{"formula": "TaSe₃(001) deposited on CdZnTe₂(112) [zincblende (110)]", "xc": "r²SCAN+rVV10", "shortest interatomic distance across the interface [Å]": 2.55, "interface dipole potential [eV]": 0.87}
{"formula": "Ba₂In₂O₅(100) deposited on PbSe(100)", "xc": "r²SCAN+rVV10", "shortest interatomic distance across the interface [Å]": 2.15}
{"formula": "Pnnm Zr2Se(100) on P4/nmm SnO(001)", "xc": "r²SCAN+rVV10", "shortest interatomic distance across the interface [Å]": 2.87, "interface dipole potential [eV]": 0.02}
{"formula": "W₂B(001) deposited on SrTiO₃(100)", "xc": "r²SCAN+rVV10", "shortest interatomic distance across the interface [Å]": 2.02, "interface dipole potential [eV]": 0.531}
{"formula": "CuS₂(100) deposited on CaZn₂As₂(10-11)", "xc": "r²SCAN+rVV10", "shortest interatomic distance across the interface [Å]": 2.39, "interface dipole potential [eV]": 1.01}
{"formula": "Co₂FeAl(111) deposited on Sm₂O₂S(0001)", "xc": "r²SCAN+rVV10", "shortest interatomic distance across the interface [Å]": 1.83}
{"formula": "Cmcm Gd3NbO7(100) on Fm-3m GeTe(110)", "xc": "r²SCAN+rVV10", "shortest interatomic distance across the interface [Å]": 1.84}
{"formula": "TaAs(001) deposited on Ag₂ZnSnS₄(001)", "xc": "r²SCAN+rVV10", "shortest interatomic distance across the interface [Å]": 2.41, "interface dipole potential [eV]": -0.36}
{"formula": "Ni₃P(110) deposited on cubic GaN(110)", "xc": "r²SCAN+rVV10", "shortest interatomic distance across the interface [Å]": 1.97, "interface dipole potential [eV]": 0.15}
{"formula": "TiN(100) deposited on Te(10-10)", "xc": "r²SCAN+rVV10", "shortest interatomic distance across the interface [Å]": 2.86, "interface dipole potential [eV]": -1.73}
{"formula": "PdAs₂(110) deposited on La₂Hf₂O₇(110)", "xc": "r²SCAN+rVV10", "shortest interatomic distance across the interface [Å]": 1.82, "interface dipole potential [eV]": 1.14}
{"formula": "Pm-3m LiTl(100) on Cm InGa3N4(010) [wurtzite (11-20)]", "xc": "r²SCAN+rVV10", "shortest interatomic distance across the interface [Å]": 1.88, "interface dipole potential [eV]": -1.50}